Computed values

crystal & space group & method & remark & result \\
\hline
intermetallic Ta$_{3}$Mo$_{2}$Rh & Cmmm & DFT (r2SCAN) & - & volume of the unit cell (12 atoms) 196.2 Å³ \\
intermetallic Y$_{2}$PtAg & Fm$\bar{3}$m & PET-OMAD-S (machine-learned potential) & - & volume of the unit cell 342.1 Å³; number of formula units Z 4; volume per atom 21.38 Å³ \\
Au$_{2}$In$_{2}$SnSb (gold indium tin antimonide) & Pmm2 & MACE-MPA-0 (machine-learned potential) & - & volume of the unit cell 310.4 Å³; number of formula units Z 2 \\
V2Mo3 & R-3m & vdW-DF-cx & - & volume of the unit cell (hexagonal axes) 217.6 Å³; number of formula units Z 3 \\
Fe$_{6}$Al$_{2}$N (iron aluminum nitride) & P4/mmm & DFT (PBEsol) & - & volume of the unit cell (Z = 1) 96.10 Å³; volume per atom 10.68 Å³ \\
Cu$_{2}$CdGeS$_{2}$Te$_{2}$ & Fmm2 & DFT (r2SCAN) & - & volume of the unit cell (Z = 4) 766.7 Å³ \\
AcHf$_{2}$N$_{3}$ (actinium hafnium nitride) & P6$_{3}$/mmc & DFT (r2SCAN) & - & volume of the unit cell 168.6 Å³; number of atoms in the cell 12; volume per atom 14.05 Å³ \\
Zr$_{2}$Fe$_{2}$AsI & R3m & DFT (PBE) & - & volume of the unit cell (hexagonal axes) 321.7 Å³; number of atoms in the cell 18 \\
LaLu$_{2}$BiO$_{6}$ (lanthanum lutetium bismuth oxide) & R3 & DFT (PBE) & - & volume of the unit cell (hexagonal axes) 462.9 Å³; number of atoms in the cell 30; volume per atom 15.43 Å³ \\
Ta5Rh & P4/mmm & BEEF-vdW & - & volume of the unit cell 105.7 Å³; number of formula units Z 1; volume per atom 17.61 Å³ \\
InAl$_{3}$N$_{4}$ (indium aluminum nitride) & P3m1 & DFT (PBEsol) & - & volume of the unit cell 93.18 Å³; number of atoms in the cell 8 \\
Sn2InN & R3m & PET-OMAD-S (machine-learned potential) & - & volume of the unit cell (hexagonal axes, Z = 3) 244.8 Å³ \\
Cs$_2$I$_6$Pd & I4/mmm & DFT (PBEsol) & - & volume of the unit cell 705.0 Å³; number of atoms in the cell 18 \\
InAlSe3 & R-3c & SevenNet-l3i5 (machine-learned potential) & - & volume of the unit cell (hexagonal axes) 717.7 Å³; number of formula units Z 6 \\
Pt$_{3}$PdGe$_{4}$ (platinum palladium germanide) & Pm & r2SCAN+rVV10 & - & volume of the unit cell (8 atoms) 129.3 Å³ \\
Ba$_{2}$MgGa$_{2}$P$_{4}$ (barium magnesium gallium phosphide) & C2/m & DFT (r2SCAN) & - & volume of the unit cell (Z = 2) 428.2 Å³; volume per atom 23.79 Å³ \\
TiSn$_{3}$Sb$_{5}$ (titanium tin antimonide) & C2/m & r2SCAN+rVV10 & - & volume of the unit cell (Z = 16) 3804 Å³ \\
intermetallic Sr$_{2}$PdIn$_{6}$ & P$\bar{3}$m1 & DFT (r2SCAN) & - & volume of the unit cell (9 atoms) 237.0 Å³ \\
Hf$_{2}$MoNbN$_{4}$ (hafnium molybdenum niobium nitride) & P$\bar{6}$m2 & PET-MAD-S 1.6 (machine-learned potential) & - & volume of the unit cell (Z = 1) 86.67 Å³ \\
Y$_{2}$FeC$_{2}$ (yttrium iron carbide) & Pnma & DFT (r2SCAN) & - & volume of the unit cell (Z = 4) 309.6 Å³ \\
NaMg$_{3}$ZnPAs$_{2}$ & Pmm2 & PET-OMat-S+D3(BJ) (machine-learned potential) & - & volume of the unit cell 171.9 Å³; number of atoms in the cell 8 \\
Pb$_{2}$Sn$_{2}$Se$_{3}$Te & Cm & DFT (PBEsol) & - & volume of the unit cell 456.2 Å³; number of atoms in the cell 16; volume per atom 28.51 Å³ \\
intermetallic ZrRuFeSn & P$\bar{4}$3m & r2SCAN+rVV10 & - & volume of the unit cell (16 atoms) 251.1 Å³; volume per atom 15.69 Å³ \\
ScGa$_{2}$N$_{3}$ (scandium gallium nitride) & Cmc2$_{1}$ & DFT (PBEsol) & - & volume of the unit cell 293.3 Å³; number of atoms in the cell 24; volume per atom 12.22 Å³ \\
intermetallic CrFe$_{2}$Ni$_{5}$ & I4/mmm & DFT (r2SCAN) & doubtful: it relaxed to a cell whose proportions differ from the given one's by over 8% & volume of the unit cell (16 atoms) 182.8 Å³ \\
Lu$_{3}$ThV$_{4}$O$_{12}$ (lutetium thorium vanadium oxide) & Pm & DFT (r2SCAN) & - & volume of the unit cell 225.8 Å³; number of atoms in the cell 20; volume per atom 11.29 Å³ \\
Ca4InGe4 & C2/c & DFT (r2SCAN) & - & volume of the unit cell (36 atoms) 881.6 Å³ \\
Zn$_{2}$GeSiN$_{4}$ & P2$_{1}$ & hybrid DFT (HSE06) & - & volume of the unit cell (16 atoms) 173.0 Å³ \\
chromic fluoride & R$\bar{3}$c & r2SCAN+U & - & volume of the unit cell (hexagonal axes, 24 atoms) 278.4 Å³ \\
Ca2CdSnN & P4/mmm & DFT (PBEsol) & - & volume of the unit cell (5 atoms) 105.0 Å³ \\
rock-salt InP & Fm-3m & DFT (LDA) & - & volume of the unit cell 162.2 Å³; number of formula units Z 4 \\
intermetallic TaPd$_{2}$ & Immm & PET-OMat-S (machine-learned potential) & - & volume of the unit cell (Z = 2) 95.42 Å³; volume per atom 15.90 Å³ \\